YNiLiSi₂ (space group I-4m2, No. 119) | hybrid DFT (HSE06) | unit cell volume 154.5 Å³ | number of atoms in the cell 10
La₂Sn₂O₅Se₂ (space group I4/mmm, No. 139) | DFT (r2SCAN) | volume of the conventional unit cell 408.2 Å³ | number of atoms in the cell 22
V₃CN₂ (space group Amm2, No. 38) | DFT (r2SCAN) | unit cell volume (Z = 2) 112.6 Å³ | volume per atom 9.383 Å³
Cr₃Fe₃BeGe₂ (space group P-62m, No. 189) | DFT (r2SCAN) | cell volume 117.3 Å³ | number of formula units Z 1
LiCa₂NSe (space group C2/m, No. 12) | PET-OMAD-S (machine-learned potential) | volume of the unit cell (10 atoms) 179.4 Å³ | volume per atom 17.94 Å³
BaB₂O₃F₂ (space group P31m, No. 157) | SCAN+rVV10 | unit cell volume 85.37 Å³ | number of atoms in the cell 8
Ca₂TiO₄ (space group P4₁22, No. 91) | DFT-PBEsol | cell volume (28 atoms) 374.7 Å³
Li₃NiMn₂F₁₂ (space group I4₁md, No. 109) | r2SCAN+U | cell volume (Z = 4) 766.8 Å³ | volume per atom 10.65 Å³
Cu₂InGaO₄ (space group P-3m1, No. 164) | DFT (r2SCAN) | volume of the conventional unit cell 98.13 Å³ | number of formula units Z 1
rhenium(VI) chloride (space group P-31m, No. 162) | r2SCAN+rVV10 | unit cell volume 165.2 Å³ | number of atoms in the cell 7
RbCuZrSe3 (space group Cmcm) | r2SCAN+rVV10 | unit-cell volume (24 atoms) 597.1 Å³
GaAsO3 (space group R3m) | SCAN | cell volume V (hexagonal axes) 185.9 Å³ | number of atoms in the cell 15
Ti₅Mo₄Al (space group P4/mmm, No. 123) | DFT-PBEsol | unit cell volume (10 atoms) 154.6 Å³
Fe₃Ni (space group Cmmm, No. 65) | PET-OMat-S (machine-learned potential) | unit cell volume 91.26 Å³ | number of atoms in the cell 8
CoRu₆Cu₅ (space group Immm, No. 71) | PET-OMat-S (machine-learned potential) | volume of the conventional unit cell (24 atoms) 308.7 Å³
hexagonal perovskite Ba₃LaRu₂O₉ | DFT (r2SCAN) | conventional cell volume (Z = 2) 465.6 Å³
Cl₂·H₂O (space group P2₁, No. 4) | r2SCAN+D4 | volume of the conventional unit cell 166.9 Å³ | number of atoms in the cell 10
Sn₃ZnO₄ (space group Pm, No. 6) | r2SCAN+rVV10 | volume of the conventional unit cell (8 atoms) 144.1 Å³
MgHgPb₂P₄ (space group I-4, No. 82) | DFT (r2SCAN) | unit cell volume (16 atoms) 427.8 Å³
W₂Al₃Ge (space group Amm2, No. 38) | r2SCAN+SOC | volume of the conventional unit cell 181.4 Å³ | number of formula units Z 2
LiMgSb (space group P63mc) | r2SCAN+rVV10 | volume of the conventional unit cell 144.4 Å³ | number of atoms in the cell 6
In₃GaPAs₃ (space group R3m, No. 160) | DFT-PBE | unit cell volume (hexagonal axes) 657.7 Å³ | number of atoms in the cell 24
scandium orthoaluminate (space group Pmn2₁, No. 31) | DFT (r2SCAN) | conventional cell volume 162.9 Å³ | number of atoms in the cell 10 | volume per atom 16.29 Å³
TiSi2-type titanium digermanide | optB88-vdW | volume of the unit cell (Z = 8) 398.0 Å³
AgGaOTe (space group R3m, No. 160) | MACE-MPA-0 (machine-learned potential) (remark: doubtful: it relaxed to a cell whose proportions differ from the given one's by over 8%) | unit cell volume (hexagonal axes, Z = 3) 261.2 Å³ | volume per atom 21.77 Å³
Pd6AgZn2 (space group Fmmm) | PET-OMAD-S (machine-learned potential) | volume of the unit cell 518.8 Å³ | number of formula units Z 4 | volume per atom 14.41 Å³
Cu₂SnGeAs₄ (space group I-4, No. 82) | DFT (r2SCAN) | cell volume 360.2 Å³ | number of atoms in the cell 16
Rb₃Zn₆Ge₂Sb₄ (space group I4/mmm, No. 139) | r2SCAN+rVV10 | unit cell volume 794.4 Å³ | number of atoms in the cell 30
Mg₂CuAl₃ (space group P6₃/mmc, No. 194) | DFT (r2SCAN) | volume of the unit cell (Z = 2) 202.0 Å³
lutetium trihydroxide (space group R3c, No. 161) | r2SCAN+D4 | volume of the unit cell (hexagonal axes) 423.4 Å³ | number of atoms in the cell 42
Sr₂RhH₄ (space group I4/mmm, No. 139) | DFT (r2SCAN) | unit cell volume (14 atoms) 215.9 Å³ | volume per atom 15.42 Å³
Co₃Rh₂Ir₄ (space group C2/m, No. 12) | DFT (r2SCAN) | unit cell volume 236.7 Å³ | number of atoms in the cell 18